Simulation summary

With DFT (r2SCAN), we obtain for intermetallic HfZr2Au (No. 123) an interband ε2 at 3 eV of 12 and an interband ε2 at 5 eV of 8.1.
With DFT (r2SCAN), we obtain for intermetallic Mg3Ag2Zn3 (No. 47) an enthalpy of formation of -0.10 eV atom⁻¹.
With DFT (r2SCAN), we obtain for Ni7Zn6Ge2 (nickel zinc germanide) (No. 227) a F_vib(50 K) of 32 meV/atom, a F_vib(100 K) of 29 meV/atom, a F_vib(200 K) of 11 meV/atom, a F_vib(298 K) of -17 meV/atom, a F_vib(600 K) of -147 meV/atom and a F_vib(1000 K) of -378 meV/atom.
With r2SCAN+rVV10, we obtain for AgZnGaSe3 (silver zinc gallium selenide) (No. 8) (at 300 K) a phonon thermal conductivity in the a direction inside one 100 nm grain of 1.0 W/mK, a b-axis lattice thermal conductivity of a single 100 nm grain of 1.8 W/mK and an intragranular κ_lat along the c axis (grain size 100 nm) of 0.94 W/mK.
With DFT (r2SCAN), we obtain for LaCoPN (P4/nmm) (remark: metallic, and in good metals electrons carry most of the heat) a Pugh's ductility index (B/G) of 1.71, a longitudinal speed of sound of 6.47 km s⁻¹, a transverse elastic wave velocity vt of 3.71 km s⁻¹, a mean sound velocity vm of 4.12 km s⁻¹, a characteristic Debye temperature Θ of 503 K and a minimum lattice thermal conductivity κ_min of 1.3 W/mK.
With DFT (r2SCAN), we obtain for PdAg2Au (F-43m) an interband ε2 at 0.5 eV of 82, an interband ε2 at 0.75 eV of 16, an interband ε2 at 1 eV of 7.5, an interband ε2 at 1.25 eV of 8.0, an interband ε2 at 1.5 eV of 11 and an interband ε2 at 2 eV of 9.9.
With r2SCAN+rVV10, we obtain for Ag2S (P4/nmm) a formation energy relative to the convex hull of 34 meV/atom, a cohesive energy (E_coh) of 3.21 eV atom⁻¹ and a theoretical density of 6.37 g/cc. Measurements on Ag2S (P21/c) find a cohesive energy of 3.03 eV per atom (heats of formation) and a density of 7.326 g/cm³ (298 K).
With r2SCAN and r2SCAN+rVV10, we obtain for Sr4OBr6 (P63mc) (remark: signs depend on the cell's orientation) a r51^el of -0.10 pm/V, a r13^el of -0.10 pm/V and a r33^el of 0.12 pm/V.
Calculations on Fe2Al3Si3 (P21/c) with DFT (r2SCAN) (remark: without LO-TO splitting) yield a top zone-centre optical mode of 506 1/cm.
With DFT (r2SCAN), we obtain for La2CoAgC (lanthanum cobalt silver carbide) (No. 123) a minimum cobalt–carbon bond distance d_min of 1.83 angstrom, a minimum lanthanum–carbon bond distance d_min of 2.70 angstrom and a minimum lanthanum–silver bond distance d_min of 3.26 angstrom.
With DFT (r2SCAN), we obtain for Hf2BN(010) (No. 63) a surface energy σ of 1.72 J m⁻².
With r2SCAN+rVV10, we obtain for Y15Bi4Mg5AsSe15(001) (No. 123) a surface energy σ of 0.46 J m⁻².